Formula & Space group & Case & Method & Remark & Result \\
\hline
tetragonal ordered CuIn₀.₅Al₀.₅Se₂ & I4̄ & Sn_In defect, at the allowed chemical potentials that minimize its formation energy & r2SCAN with HSE06 band edges & - & formation energy ΔEf with the Fermi level at the center of the bandgap 0.43 eV \\
monoclinic Hg₃CsCl₇ & C2/m & - & r2SCAN+rVV10 & - & mean Bader charge on cesium atoms 0.87 e; mean Bader charge on mercury atoms 0.90 e; mean Bader charge on chlorine atoms -0.51 e \\
hexagonal ZnSc₃O & P6₃/m & - & vdW-DF3-opt1 & - & density of states within about 0.2 eV of the Fermi energy 1.055 states/eV per atom \\
rhombohedral SnPd₄MgSc₂ & R3̄m & - & DFT-r2SCAN & - & cell volume per atom 17.1 Å³ per atom \\
triclinic Y₂GeO₇C & P1̄ & absolute temperature 300 K & DFT-r2SCAN & - & lattice contribution to the thermal conductivity 3.5 W/mK; lattice contribution to thermal conductivity in the isotopically pure limit 3.6 W/mK; κL at 100 nm grain size 2.7 W/mK; lattice thermal diffusivity 1.5 mm²/s; isochoric volumetric heat capacity 2.40 MJ/(m³ K); anharmonic phonon line width in % of frequency (heat-capacity-weighted average) 2.0 \\
orthorhombic Sn₂PaSe₄ & Pbam & - & r2SCAN+rVV10 & - & maximum spin moment within an atomic sphere 0.97 Bohr magnetons \\
monoclinic Y₇LaO₁₂ & C2/c & - & DFT-r2SCAN & - & high-frequency relative permittivity 3.79; ε_ion 9.96; index of refraction 1.95; birefringence Δn 0.002; normal-incidence reflectivity from ε∞ 0.103; electronic polarisability 35.3 Å³ per formula unit \\
Sr2Ca2Pt3 & R-3m & - & DFT-r2SCAN & - & calculated band-gap energy (incl. SOC) 0.00 eV \\
Ag2MoO4 & Fd-3m & (310) surface & r2SCAN+rVV10 & - & specific surface energy 0.67 J m-2 \\
orthorhombic ordered Ba₀.₂₅Sr₀.₇₅O & Cmmm & electrons in the conduction band & HSE06+SOC & - & Seebeck coefficient at 900 K and a carrier concentration of 1e+18 cm⁻³ -652 μV/K; Seebeck coefficient at 900 K and a carrier concentration of 1e+19 cm⁻³ -454 μV/K; Seebeck coefficient at 900 K and a carrier concentration of 1e+20 cm⁻³ -263 μV/K; Seebeck coefficient at 900 K and a carrier concentration of 1e+21 cm⁻³ -102 μV/K \\
monoclinic Na₃InP₂O₈ & C2/m & - & DFT-r2SCAN & - & average static dielectric constant 11.2; mean polar phonon frequency 46 meV; mean phonon frequency 53 meV \\
monoclinic AgNa₂K₃F₉ & C2/m & - & DFT-r2SCAN & - & cell volume per atom 15.3 Å³ per atom \\
Ti3Ir2Cu & Cmmm & - & DFT-r2SCAN & - & cell volume per atom 14.6 Å³ per atom \\
monoclinic MgAs₃P & Pc & - & PET-OMat-S (machine-learned potential) & - & bulk elastic modulus 45 GPa \\
monoclinic C₁₂H₁₆Br₂CuN₈ & C2/c & - & r2SCAN+rVV10 & - & E_hull 178 meV per atom; atomization energy per atom 4.61 eV per atom; crystal density 2.04 g/cc \\
amorphous Zr0.7Ta0.3O2.15 on GaN & - & - & dielectric-dependent PBE0 & a learned potential made the glass & calculated forbidden gap width of the dielectric 5.618 eV \\